amorphous Si-Ta-Al-O-N (cation ratio Si:Ta:Al = 63:26:11, N/(N+O) = 0.39) was studied in a learned potential, where its density (d) equals 4.241 g/cc, its number density (ρ_N) equals 74.223 atoms/nm³ and its ⟨CN_cation⟩ equals 4.293. a LaAl₀.₂₅Sc₀.₇₅O₃/calcium zirconate heterostructure, coherently strained to (001)-oriented CaZrO₃ was studied in a dielectric-dependent hybrid + spin-orbit coupling, where its valence band offset E_v(first layer) − E_v(second layer) equals 0.538 eV, its calculated energy gap of the first layer equals 6.267 eV and its calculated energy gap of the second layer equals 6.155 eV. Within r2SCAN+U, NiSc₂O₄ [P4₁22, no. 91] is found to have a site magnetic moment (max.) of 1.70 Bohr magnetons, a saturation magnetization of 0.00 T and an energy by which FM order is favored over the best competing order of -1 meV per magnetic atom. Within DFT-r2SCAN, La₂AgIn₃ [Cm, no. 8] is found to have an elastic stiffness constant C11 of 97.3 GPa, an elastic stiffness constant C12 of 41.2 GPa, an elastic stiffness constant C13 of 28.4 GPa, an elastic stiffness constant C22 of 106 GPa, an elastic stiffness constant C23 of 42.2 GPa and an elastic stiffness constant C33 of 105 GPa. Within r2SCAN+U, brownmillerite Ca₂Fe₂O₅ is found to have a dE_g/dP of -23.1 meV/GPa, a calculated band gap volume deformation potential of 3.17 eV, a calculated direct-gap volume deformation potential a_V of 2.61 eV, a log-log slope of magnetic moment versus volume of 0.09 and a B of 138 GPa. Within r2SCAN shifted to the HSE06 gap, Li₃Dy₂TmSe₆ [C2/m, no. 12] (remark: 4f levels left out) is found to have a calculated blueshift of the absorption onset from the bandgap of 1.17 eV, a photon energy at which the direct absorption coefficient reaches 10 μm⁻¹ of 3.61 eV, a direct absorption coefficient at 589 nm of 0.00 per μm and a η_max of an ideal 0.5 μm thick solar cell (direct transitions only) of 0.7 %. Within DFT-r2SCAN, PtBiAs [P2₁3, no. 198] is found to have an interband part of Im ε(ω) at a photon energy of 0.5 eV of 27, an interband part of Im ε(ω) at a photon energy of 0.75 eV of 39, an interband part of Im ε(ω) at a photon energy of 1 eV of 26, an interband part of Im ε(ω) at a photon energy of 1.25 eV of 37, an interband part of Im ε(ω) at a photon energy of 1.5 eV of 33 and an interband part of Im ε(ω) at a photon energy of 2 eV of 32. Ag₂RuO₄ [Pnma, no. 62] was studied in DFT-r2SCAN, where its energy separation to the next valence band of the same spin equals 0.05 eV.